{"formula": "GeMoO4", "sg": "I41md", "xc": "HSE", "electronic permittivity": 6.92, "refractive index": 2.63, "birefringence": 0.219, "reflectance below the gap": 0.202, "electronic polarisability [Å³ per formula unit]": 9.93}
{"formula": "β-Si3N4", "sg": "P63/m", "case": "(V(Si)–C(Si)) defect complex", "xc": "r²SCAN", "remark": "some electrons of C_Si–v_Si(-6) may be the host's own; C_Si–v_Si(-6) may not be converged; C_Si–v_Si can rearrange into a lower defect", "metastable transition level above valence band (-5/-6) [eV]": 4.25}